Computed values

r2SCAN+rVV10 predicts that BiSn<sub>5</sub>Te<sub>4</sub> (I4/mmm) has a bare Drude plasma energy of 3.36 eV, a minimum unscreened plasma energy over polarizations of 2.68 eV, a lowest volume plasmon energy E<sub>p</sub> of 14.70 eV, a plasmonic figure of merit −ε′/ε″ at 633 nm of 0.83, a solar absorptance α<sub>s</sub> (opaque) of 27 % and a light transmittance τ<sub>v</sub> of a 10 nm layer of 13 %.

HSE gives a (11-20)-oriented surface of InGa<sub>3</sub>N<sub>2</sub>As<sub>2</sub> (R3m) (t<sub>film</sub> = 9.1 Å) a surface electron affinity of 4.34 eV.

r2SCAN, from the Fermi surface gives Ba<sub>8</sub>Bi<sub>10</sub>O<sub>27</sub> (R-3) an average unscreened plasma frequency of 1.08 eV.

r2SCAN+rVV10 shifted to the HSE06 gap predicts that K2BiScTe4 (P2/m) has a calculated E<sub>onset</sub> − E<sub>g</sub> of 0.02 eV, an absorption threshold for vertical transitions at α = 10 μm⁻¹ of 2.34 eV, a linear absorption coefficient (direct transitions, 589 nm) of 0.00 per μm and an ideal PCE at 0.5 μm absorber thickness (direct transitions only) of 19.0 %.

HSE06 with spin–orbit coupling gives TaS<sub>3</sub> (P2<sub>1</sub>/m) a Seebeck coefficient at zero doping and 300 K with 1/τ(E) ∝ DOS(E) of -744 uV/K, a Seebeck coefficient at zero doping and 600 K with 1/τ(E) ∝ DOS(E) of -394 uV/K and a Seebeck coefficient at zero doping and 900 K with 1/τ(E) ∝ DOS(E) of -276 uV/K.

derived from HSE06, and from the study of self-trapping (r2SCAN+rVV10, with the carrier's self-interaction removed), with any spin-orbit correction gives In<sub>2</sub>SiS<sub>3</sub> (P-1) a calculated E<sub>g</sub> (incl. any SOC shift) − STH level depth of 1.13 eV.

r²SCAN predicts that Y<sub>6</sub>InAl<sub>5</sub> (Immm) has an indium electric field gradient (V<sub>zz</sub>) of 0.25 ×10²¹ V/m², an In quadrupolar asymmetry parameter η<sub>Q</sub> of 0.54, an absolute value of eQV_zz/h at the indium nucleus of 4.72 MHz and a highest zero-field quadrupole resonance frequency of the In nuclei of 0.768 MHz.

r²SCAN predicts that Hg<sub>3</sub>HfSe<sub>2</sub>F<sub>6</sub> (P-3m1) has an enthalpy of formation of -2.31 eV/atom.

r2SCAN+rVV10 gives BaAg<sub>2</sub>TiSe<sub>3</sub>S (P1) an enthalpy of formation of -1.15 eV/atom.

SG4 predicts that a (100)-oriented surface of Sr<sub>3</sub>Mg<sub>2</sub>Zn<sub>7</sub> (C2/m) (t<sub>film</sub> = 9.3 Å) has a N(E) within ~0.2 eV of E<sub>F</sub> of 0.587 states/eV per atom.

r2SCAN+U shifted to the HSE06 gap gives MnP<sub>4</sub>O<sub>11</sub> (P2<sub>1</sub>/c) an absorption threshold for vertical transitions at α = 1 μm⁻¹ of 6.53 eV, a calculated E<sub>onset</sub> − E<sub>g</sub> of 0.95 eV, an absorption threshold for vertical transitions at α = 10 μm⁻¹ of 8.53 eV, a linear absorption coefficient (direct transitions, 589 nm) of 0.00 per μm and an ideal PCE at 0.5 μm absorber thickness (direct transitions only) of 0.0 %.

r2SCAN with HSE06 band edges predicts that cadmium replacing silver in AgIr(SO<sub>4</sub>)<sub>2</sub> (C2/m) (remark: further charges may be stable) has a zero-phonon line (ZPL) for hole capture at q = 0 of 2.19 eV, a structural relaxation energy after a defect of charge 0 captures a hole of 1.12 eV, a mean phonon energy of the q → q + 1 hole-capture transition with q = 0 of 63 meV, a lower bound on the electron–phonon coupling strength (Huang–Rhys S) for hole capture at defect charge 0 of 17.7, a classical hole capture barrier from the configuration coordinate diagram (initial charge 0) of 0.26 eV and a PL band maximum ħω_max for radiative capture of a VBM hole in charge state 0 of 1.08 eV.

r2SCAN+rVV10 with HSE06 band edges gives V on Hf's site in 1T-HfS2 (P-3m1) (in the growth that favours it most) a formation energy for E<sub>F</sub> in the middle of the band gap of 0.65 eV.

HSE06 with spin–orbit coupling gives BaCaMgBi<sub>2</sub> (Cmc2<sub>1</sub>) a 300 K intrinsic carrier concentration of 3.8e+17 cm^-3, a 600 K intrinsic carrier concentration of 3.4e+18 cm^-3 and a 900 K intrinsic carrier concentration of 1e+19 cm^-3.

r2SCAN with spin–orbit coupling gives p-type transport in MoSeS (P-3m1) (remark: The undoped crystal's own electrons and holes change the coefficient by 10 μV/K or more up to 10¹⁹ per cm³ at 900 K, and the second set's often at heavier doping and lower temperature too. Those values hang on the gap, and on giving electrons and holes the same relaxation time. r2SCAN usually makes a gap too narrow. HSE06 gives these bands a gap of 1.26 eV) a thermopower S with 1e+18 carriers/cm³ at 600 K of 573 uV/K, a thermopower S with 1e+19 carriers/cm³ at 600 K of 379 uV/K, a thermopower S with 1e+20 carriers/cm³ at 600 K of 187 uV/K and a thermopower S with 1e+21 carriers/cm³ at 600 K of 39 uV/K.

r²SCAN predicts that TiSn<sub>2</sub> (Fddd) has a resistivity–mean free path product along the worst axis of 34.6 ×10⁻¹⁶ Ω m².